CoPtPd$_{2}$ (space group Pmm2, No. 25)
functional: r²SCAN
remark: another spin order may be lower
net moment: 3.01 μB/formula unit

Cu$_{2}$NiSn (space group Fm$\bar{3}$m, No. 225)
functional: MS2
total spin moment: 0.00 μB/formula unit

TiBeC (space group P6$_{3}$/mmc, No. 194)
functional: r²SCAN
net magnetic moment: 0.00 μB/formula unit

BaSrHfSnO$_{6}$ (space group F$\bar{4}$3m, No. 216)
functional: HSE06
magnetic moment: 0.00 μB per formula unit

RbCeSe$_{2}$ (space group R$\bar{3}$m, No. 166)
functional: r²SCAN+rVV10
total magnetic moment: 0.00 μB/formula unit

In$_{3}$GaN$_{4}$ (space group Pmn2$_{1}$, No. 31)
functional: r²SCAN
net magnetic moment: 0.00 μB per formula unit

Zn$_{5}$In$_{18}$AlO$_{5}$N$_{19}$ (space group Pm, No. 6)
functional: r²SCAN+rVV10
total magnetic moment: 0.00 μB per formula unit

Be$_{2}$CoO$_{3}$F (space group R$\bar{3}$c, No. 167)
functional: r²SCAN
remark: another spin order may be lower
magnetic moment: 4.00 μB/formula unit

GeSi (space group P3$_{1}$12, No. 151)
functional: r²SCAN
magnetic moment: 0.00 μB per formula unit

CuGe$_{2}$Sb$_{2}$ (space group P3m1, No. 156)
functional: r²SCAN+rVV10
magnetic moment: 0.00 μB per formula unit

W10O29 (space group P2/m)
functional: r²SCAN0
net moment: 0.00 μB per formula unit

Eu$_{5}$Sn$_{3}$S$_{12}$ (space group Pmc2$_{1}$, No. 26)
functional: r²SCAN
net magnetic moment: 33.0 μB per formula unit

Cs$_{4}$IrO$_{4}$ (space group C2/m, No. 12)
functional: optB86b-vdW
remark: other calculations of this phase find no net moment
total spin moment per formula unit: 3.03 μB

ScPt$_{2}$Si$_{2}$ (space group C2/m, No. 12)
functional: PBEsol
total spin moment: 0.00 μB/formula unit

LaMnSi (space group P4/nmm, No. 129)
functional: HSE06
magnetic moment: 0.00 μB per formula unit

ScPd$_{5}$H$_{4}$ (space group C2, No. 5)
functional: r²SCAN
magnetic moment per formula unit: 0.00 μB

RuCoNiAl (space group F$\bar{4}$3m, No. 216)
functional: PW91
remark: another spin order may be lower
total spin moment per formula unit: 2.03 μB

elpasolite Rb$_{2}$KGaF$_{6}$
functional: r²SCAN+rVV10
total spin moment per formula unit: 0.00 μB

BaPt$_{5}$Pb$_{3}$ (space group Cmcm, No. 63)
functional: r²SCAN
net moment: 0.00 μB/formula unit

CaLaW2O7 (space group C2/c)
functional: r²SCAN+U
net magnetic moment: 3.00 μB/formula unit

SrReO3 (space group Imma)
functional: r²SCAN
net magnetic moment: 0.00 μB per formula unit

FePdSnGeS4 (space group P63mc)
functional: r²SCAN+rVV10
net magnetic moment: 0.00 μB/formula unit

Cu$_{3}$O$_{2}$(AsF$_{6}$) (space group C2/m, No. 12)
functional: r²SCAN+U+rVV10
total magnetic moment per formula unit: 2.00 μB

AlV$_{2}$BO$_{8}$ (space group C2, No. 5)
functional: r²SCAN
net magnetic moment: 0.00 μB per formula unit

CrTiN$_{2}$ (space group P6$_{3}$/mmc, No. 194)
functional: PBEsol
remark: another spin order may be lower
net moment: 1.92 μB/formula unit

Li$_{2}$Ni$_{2}$TeO$_{6}$ (space group Cm, No. 8)
functional: r²SCAN+U
total spin moment per formula unit: 0.00 μB

K2NaYBi2 (space group P-4m2)
functional: r²SCAN+rVV10
magnetic moment: 0.00 μB/formula unit

Cs$_{2}$Ti$_{6}$O$_{13}$ (space group C2/m, No. 12)
functional: HSE06
magnetic moment: 0.00 μB per formula unit

Ti$_{2}$ZrMoSe$_{8}$ (space group C2/m, No. 12)
functional: r²SCAN+rVV10
remark: another spin order may be lower
total spin moment: 2.09 μB per formula unit

SrRuO$_{3}$ (space group I4/mcm, No. 140)
functional: AM05
net moment: 1.30 μB/formula unit

MnFe4Pd2Ni (space group P4/mmm)
functional: r²SCAN
remark: another spin order may be lower
magnetic moment: 16.64 μB/formula unit

MnIrO$_{4}$ (space group Pmc2$_{1}$, No. 26)
functional: LDA
remark: another spin order may be lower
net magnetic moment: 2.34 μB/formula unit